Calculated properties

Formula  Space group  Case  Theory  Remark  Result
GeAsSe  C2/m  vacant arsenic site (Va_As)  r2SCAN+rVV10 with HSE06 band edges  -  unpaired electron number in the q = +1 state 0.00; unpaired electron number in the q = 0 state 1; unpaired electron number in the q = -1 state 0.00
Pb₅ZrTi₄O₁₅  Cmm2  vacant zirconium site (Va_Zr)  r2SCAN with HSE06 band edges  further charges may be stable  unpaired electron number in the q = +3 state 1; unpaired electron number in the q = 0 state 2; unpaired electron number in the q = -4 state 0.00
MgCdTe₂  R3m  vacant cadmium site (Va_Cd)  r2SCAN+rVV10 with HSE06 band edges  further charges may be stable  unpaired electron number in the q = +2 state 0.00; unpaired electron number in the q = -1 state 1; unpaired electron number in the q = -2 state 0.00
BaZrN₂  P4/nmm  carbon substitutional on nitrogen (C_N), site 2a at 0.75 0.25 0  r2SCAN with HSE06 band edges  -  unpaired electron number in the q = 0 state 1; unpaired electron number in the q = -1 state 0.00
rutile MgF₂  -  sulfur substitutional on fluorine (S_F)  r2SCAN with HSE06 band edges  further charges may be stable  unpaired electron number in the q = +3 state 0.00; unpaired electron number in the q = +1 state 2; unpaired electron number in the q = 0 state 1; unpaired electron number in the q = -1 state 0.00
orthorhombic La₂TiO₅  -  interstitial titanium (Tiᵢ)  r2SCAN with HSE06 band edges  further charges may be stable  unpaired electron number in the q = +4 state 0.00; unpaired electron number in the q = +3 state 1; unpaired electron number in the q = +2 state 2
K₂Mg₂AsP  P4mm  lithium substitutional on magnesium (Li_Mg)  r2SCAN+rVV10 with HSE06 band edges  further charges may be stable  unpaired electron number in the q = 0 state 1; unpaired electron number in the q = -1 state 0.00
Si₂Se  Cmcm  phosphorus substitutional on selenium (P_Se)  r2SCAN+rVV10 with HSE06 band edges  -  unpaired electron number in the q = 0 state 1; unpaired electron number in the q = -1 state 0.00
P-phase Cu₂MoS₄  -  vacant molybdenum site (Va_Mo)  r2SCAN+rVV10 with HSE06 band edges  -  unpaired electron number in the q = +1 state 1; unpaired electron number in the q = 0 state 0.00; unpaired electron number in the q = -1 state 1
SrSi₇N₁₀  Pc  vacant nitrogen site (Va_N), site 2a at 0.63 0.13 0.3  r2SCAN with HSE06 band edges  further charges may be stable  unpaired electron number in the q = +3 state 0.00; unpaired electron number in the q = +1 state 0.00; unpaired electron number in the q = 0 state 1; unpaired electron number in the q = -1 state 0.00; unpaired electron number in the q = -2 state 1; unpaired electron number in the q = -3 state 0.00
LiInSe₂  Pna2₁  antisite selenium on the indium sublattice (Se_In)  r2SCAN+rVV10 with HSE06 band edges  -  unpaired electron number in the q = +1 state 0.00; unpaired electron number in the q = 0 state 1; unpaired electron number in the q = -1 state 0.00; unpaired electron number in the q = -3 state 0.00
alpha-Bi₂Mo₃O₁₂  -  hydrogen interstitial (Hᵢ)  r2SCAN with HSE06 band edges  -  unpaired electron number in the q = +1 state 0.00; unpaired electron number in the q = 0 state 1
BaLaAgSe₂S  Cmcm  zirconium substitutional on lanthanum (Zr_La)  r2SCAN+rVV10 with HSE06 band edges  further charges may be stable  unpaired electron number in the q = +1 state 0.00; unpaired electron number in the q = 0 state 1
GaAlF₆  R3̄  vacant gallium site (Va_Ga)  r2SCAN with HSE06 band edges  -  unpaired electron number in the q = +2 state 1; unpaired electron number in the q = -2 state 1; unpaired electron number in the q = -3 state 0.00
3C-SiC  -  iron substitutional on carbon (Fe_C)  r2SCAN with HSE06 band edges  -  unpaired electron number in the q = +3 state 3; unpaired electron number in the q = +1 state 1; unpaired electron number in the q = 0 state 0.00
Zr₃O₃N₂  Cmcm  interstitial nitrogen (Nᵢ)  r2SCAN with HSE06 band edges  further charges may be stable  unpaired electron number in the q = +3 state 0.00; unpaired electron number in the q = +1 state 2; unpaired electron number in the q = 0 state 1; unpaired electron number in the q = -1 state 0.00; unpaired electron number in the q = -3 state 0.00
SnS2  R-3m  Sb on Sn's site, site 3a at 0 0 0  r2SCAN+rVV10 with HSE06 band edges  -  unpaired electron number in the q = +1 state 0.00; unpaired electron number in the q = 0 state 1; unpaired electron number in the q = -1 state 0.00
sphalerite (ZnS)  -  iron substitutional on zinc (Fe_Zn)  r2SCAN with HSE06 band edges  -  unpaired electron number in the q = +1 state 5; unpaired electron number in the q = 0 state 4; unpaired electron number in the q = -1 state 3
ScAlCO  P6₃mc  vacant carbon site (Va_C)  r2SCAN with HSE06 band edges  further charges may be stable  unpaired electron number in the q = +2 state 0.00; unpaired electron number in the q = +1 state 1
C17H10AgF5N4O2  P-1  N vacancy, site 2i at 0.32 0.88 0.52  r2SCAN+rVV10 with HSE06 band edges  -  unpaired electron number in the q = 0 state 1; unpaired electron number in the q = -1 state 0.00
Mg2SnGeP4  I-4  Al on Ge's site  r2SCAN with HSE06 band edges  further charges may be stable  unpaired electron number in the q = 0 state 1; unpaired electron number in the q = -1 state 0.00
MgPSeS₂  C2/m  arsenic substitutional on sulfur (As_S)  r2SCAN+rVV10 with HSE06 band edges  -  unpaired electron number in the q = +3 state 0.00; unpaired electron number in the q = +1 state 0.00; unpaired electron number in the q = 0 state 1; unpaired electron number in the q = -1 state 0.00
CuCdGaS3  Cm  Ga vacancy  r2SCAN with HSE06 band edges  further charges may be stable  unpaired electron number in the q = 0 state 1; unpaired electron number in the q = -2 state 1; unpaired electron number in the q = -3 state 0.00
Ca₃SbBO₃  P6₃/mmc  tellurium substitutional on antimony (Te_Sb)  r2SCAN with HSE06 band edges  -  unpaired electron number in the q = +1 state 0.00; unpaired electron number in the q = 0 state 1